| Crystal | Space group | Theory | Cell volume V [Å³] | Number of atoms in the cell |
|---|---|---|---|---|
| RbTiCl<sub>3</sub> | Cmcm | r2SCAN+rVV10 | 508.6 | 20 |